Q: What does HSE06 give for a Cd atom occupying a La site (Cd_La) in a-La2O3 (remark: this method failed its lab check; a learned potential made the glass)?
A: The standard deviation of the (0/-1) charge transition level above the VBM across sites is 0.28 eV.

Q: What does r2SCAN give for Ca2Rh4InGe3 (P-4m2)?
A: The absolute value of the nuclear quadrupole coupling constant of indium is 111 MHz and the max. NQR freq. (In) is 18.5 MHz.

Q: What does r2SCAN give for SrCa2Al6 (P6/mmm)?
A: The strontium 4d density of states at the Fermi energy per eV per strontium atom is 0.64, the calcium 3d density of states at the Fermi energy per eV per calcium atom is 0.47 and the aluminum 3p density of states at the Fermi energy per eV per aluminum atom is 0.35.

Q: What does r2SCAN give for Ba3IrO5 (Pnma)?
A: The volume is 17.8 Å3/atom.